GaKCs₃I₅ (P1) was studied in HSE06 (remark: doubtful: it includes the strain energy of another functional's geometry), where its mixing energy relative to K₄GaI₅ and Cs₄GaI₅ in the I4 structure equals 7.099 meV atom⁻¹.